crystal & symmetry & system & theory & remark & surface electron affinity χ [eV] & measured \\
\hline
BeGeN2 & I-42d & (101) surface, ending in half a plane of N over Be, from the bulk band edges & DFT (r2SCAN) & - & 3.17 & - \\
GeV$_4$S$_8$ & #216 & (100) surface plane, 2 S termination above 2 S and 2 V, from the bulk band edges & hybrid DFT (HSE06) & - & 4.91 & - \\
WO$_3$ & #129 & (111) surface plane, a half layer of O termination above W, from the bulk band edges & DFT (r2SCAN) & - & 7.35 & WO3 (P21/c): surface electron affinity 6.4 eV \\
Mg$_2$NiO$_3$ & #71 & (101) surface plane, MgO termination above NiO, from the bulk band edges & hybrid DFT (HSE06) & - & 0.31 & - \\
Ba$_3$Sc$_2$O$_5$F$_2$ & #139 & (100) surface plane, Ba$_3$Sc$_2$O$_5$F$_2$ termination above Ba$_3$Sc$_2$O$_5$F$_2$, from the bulk band edges & hybrid DFT (HSE06) & - & -0.64 & - \\
As$_5$P & #39 & 2D form, 2 layers & r2SCAN+D3(BJ) & doubtful & 4.00 & - \\
CsPbTlBr6 & P312 & (11-20) surface, 15.1 Å film & DFT (PBEsol) & - & 5.24 & - \\
Sn$_2$Ge$_2$S$_3$Se$_5$ & #6 & 2D form, 1 layer & PBEsol+D3 & doubtful & 5.70 & - \\
BaSr$_3$Zr$_4$O$_{12}$ & #6 & (010) surface plane, Sr$_2$O$_2$ termination above 2 O, from the bulk band edges & DFT (r2SCAN) & - & 0.25 & - \\
Sr$_3$Al$_2$N$_4$ & #52 & (001) surface plane, 2 Sr termination above Sr, from the bulk band edges & hybrid DFT (HSE06) & - & -0.30 & - \\
spinel MgIn2O4 & Fd-3m & (311) surface, ending in half a plane of In over 3 O, from the bulk band edges & hybrid DFT (HSE06) & - & 3.65 & - \\
Sc$_2$CrF$_8$ & #12 & (110) surface plane, 5.1 Å film & r2SCAN+SOC & - & 4.05 & - \\